Simulation summary

orthorhombic ZrO₂ in Pca2₁, #29, conduction electrons
functional: r2SCAN with spin–orbit coupling
peak relaxation-time-normalized power factor at 300 K: 30 ×10¹⁰ W/(m K² s)
peak relaxation-time-normalized power factor at 600 K: 52 ×10¹⁰ W/(m K² s)
peak relaxation-time-normalized power factor at 900 K: 62 ×10¹⁰ W/(m K² s)

ScZr2In in I4/mmm
functional: DFT (r2SCAN)
magnetization M: 0.00 Bohr magnetons per atom

orthorhombic AuAg in Pmma, #51, in the unit cell of PdAu
functional: PET-OMAD-S (machine-learned potential)
remark: without LO-TO splitting
highest phonon wavenumber at q = 0 (without LO–TO splitting): 195 cm-1

hexagonal Ga₂Cu₃Dy in P6/mmm, #191
functional: DFT (r2SCAN)
ρλ along the worst axis: 12.5 ×10⁻¹⁶ Ω m²

rhombohedral ordered Sn₀.₂₅Ge₀.₇₅Te in R3m, #160, tellurium 3d core state, reference: NiTe2, in space group 164
functional: DFT (r2SCAN)
core-electron binding energy (CEBE) measured from the VB top: 573.09 eV
core-level ΔE_b: 0.47 eV
core-level shift excluding final-state screening: 0.08 eV
final-state part of the XPS binding energy shift: 0.40 eV

In2BiP in P-4m2
functional: PET-OMAD-S (machine-learned potential)
modulus of rigidity (Hill average): 16.70 GPa
Young's modulus (Voigt–Reuss–Hill average): 44.72 GPa
largest normal-mode wavenumber at the simulation cell's Brillouin-zone center: 276.4 cm-1
excess enthalpy over a mechanical mixture of F4̄3m InP and F4̄3m InBi: 67.71 meV atom⁻¹
ν_H: 0.339
v_L (polycrystal): 3.305 km/s

VSbSe3 in Pnma
functional: r2SCAN+rVV10
V root mean square displacement (1D RMSD) at 0 K: 0.044 Å
Sb root mean square displacement (1D RMSD) at 0 K: 0.044 Å
Se root mean square displacement (1D RMSD) at 0 K: 0.043 Å

tetragonal CoMgGe in P4/nmm, #129
functional: DFT (r2SCAN)
lowest zone-centre optic mode frequency (negative when imaginary): 147.2 cm-1